Within r2SCAN meta-GGA, C6 Fe1 Fr2 Mg1 N6 (Fm-3m) is found to have an energy of formation of -0.4 eV/atom. Within HSE06 hybrid DFT, CuPd2Sn (Fm-3m) is found to have an energy of formation of -0.6 eV/atom. Within r2SCAN meta-GGA, Ca1 Cu1 Ge3 (Cmmm) is found to have an energy of formation of -0.3 eV/atom. Ge3C (R3m) was studied in optB86b-vdW (remark: doubtful: it includes the strain energy of another functional's geometry), where its energy of formation equals 0.5 eV/atom. KLiUSe3 (P21/m) was studied in r2SCAN+rVV10, where its energy of formation equals -1.5 eV/atom. Al3 In2 O8 (C2/m) was studied in MACE-MPA-0 (machine-learned potential), where its energy of formation equals -2.4 eV/atom. Ag1 S2 (Pa-3) was studied in r2SCAN+rVV10, where its energy of formation equals -0.1 eV/atom. Within r2SCAN meta-GGA, Bi1 C1 Si1 Y4 (Cmcm) is found to have an energy of formation of -0.7 eV/atom.